Compound  Symmetry  Theory  Real part of the dielectric constant at a wavelength of 633 nm  Imaginary part of the dielectric constant at a wavelength of 633 nm
BaSrPdSi3  Fmmm  r2SCAN  1.6  8.1
LaMgSi  I4/mmm  r2SCAN  8.2  17
Zr2Pd3Cu4  C2/m  r2SCAN  7.4  20
Sc3PbC  Pm-3m  r2SCAN  9.3  19
UCu4Au  F-43m  r2SCAN  11  19
HfCuAu4  C2/m  r2SCAN  3.6  12
La2RuIr3As4  P-4m2  r2SCAN  6.3  16
RhSn4  Ccce  r2SCAN  0.83  34
ScMgCu4Al2  P4/mmm  r2SCAN  -6.9  23
Mg4PdZn2  R-3m  r2SCAN  -9.8  19
La2Ni2Ga  Immm  r2SCAN  -0.15  25
CaPdBi2  Cmcm  r2SCAN+rVV10  -1.6  15
Ti2SbP  P63/mmc  r2SCAN  3.8  15
Y3Mg2Pd4  C2/m  r2SCAN  -5.3  11
Pt5Sb2  Cmcm  r2SCAN  -3.4  23
La3Pd8Ag  R3m  r2SCAN  0.96  20
TiMoGaC  P63mc  r2SCAN  7.6  18
FeRh4Zn2Ga  P4/mmm  r2SCAN  2.2  24
In2Se  C2/m  r2SCAN+rVV10  11  21
YRe4Si2  P42/mnm  r2SCAN  12  20
Au8Sn  Immm  r2SCAN  -14  7.7
Mg6CuIn2  P-62m  r2SCAN  -28  25
Mg2Ni3Ge  R-3m  r2SCAN  -8.2  14
Mn6Ni16P7  Fm-3m  r2SCAN  1.3  22
Ba2Pt4Ga3Bi  P-4m2  r2SCAN  -12  16
Ti6IrGa  Pm-3  r2SCAN  -4.6  25
UNi2Ru  P4/mmm  r2SCAN  14  28
La2Pd4AuSi3  P-4m2  r2SCAN  -2.3  13
YAu6Si2  P4/mmm  r2SCAN  -6.3  14
CaCuAl6  P4/mmm  r2SCAN  8.7  27
CoPtZn2  Fm-3m  r2SCAN  -14  17
NiAs-type IrSn  P63/mmc  r2SCAN  -8.6  17